At the HSE06 hybrid DFT level, MnCr2TaO8 (Cmmm) shows a theoretical lowest direct bandgap of 1.02 eV and a theoretical band gap with SOC of 1.02 eV.

According to HSE06 hybrid DFT, Ba4SeS3 (P2/m) has a theoretical lowest direct bandgap of 2.69 eV and a theoretical band gap with SOC of 2.67 eV.

At the HSE06 hybrid DFT level, Y4GaSbS9 (Aea2) shows a theoretical lowest direct bandgap of 3.19 eV, a theoretical band gap with SOC of 3.10 eV and a theoretical SOC-corrected minimum direct gap of 3.12 eV. Experimentally, Y4GaSbS9 (orthorhombic) has a band gap of 2.06 eV.

At the HSE06 hybrid DFT level, Bi2Si3O9 (#176) shows a theoretical lowest direct bandgap of 5.27 eV, a calculated density of 5.45 g/cm^3 and a formation energy with respect to competing phases of 6 meV atom⁻¹.